First-principles data

crystal; symmetry; method; result
SrMg₂Al₂; No. 139; r2SCAN; "elastic constant C11 60.1 GPa; elastic constant C12 26.7 GPa; elastic constant C13 34.0 GPa; elastic constant C33 67.1 GPa; elastic constant C44 32.3 GPa; elastic constant C66 29.7 GPa"
Mg₁₄ZnNiO₁₆; No. 47; r²SCAN+U; "elastic constant C44 147 GPa; elastic constant C55 148 GPa; elastic constant C66 147 GPa"
PtAlO₄; No. 109; r2SCAN; "elastic constant C11 481 GPa; elastic constant C12 62.1 GPa; elastic constant C13 158 GPa; elastic constant C33 491 GPa; elastic constant C44 129 GPa; elastic constant C66 42.5 GPa"
Ti₅MoC₆; No. 12; r2SCAN; elastic constant C46 14.7 GPa
ilmenite-type zinc metasilicate; No. 148; r2SCAN; "elastic constant C11 456 GPa; elastic constant C12 170 GPa; elastic constant C13 99.6 GPa; elastic constant C33 328 GPa; elastic constant C44 32.9 GPa; elastic constant C14 23.6 GPa"
Fe₅NiAl₆; No. 65; r2SCAN; "elastic constant C44 106 GPa; elastic constant C55 113 GPa; elastic constant C66 103 GPa"
Sr₃Si₅; No. 189; r2SCAN; "elastic constant C11 108 GPa; elastic constant C12 25.5 GPa; elastic constant C13 22.5 GPa; elastic constant C33 90.2 GPa; elastic constant C44 34.6 GPa"
Sc₂VCo₃; No. 166; r2SCAN; "elastic constant C11 280 GPa; elastic constant C12 86.4 GPa; elastic constant C13 108 GPa; elastic constant C33 297 GPa; elastic constant C44 38.9 GPa; elastic constant C14 6.6 GPa"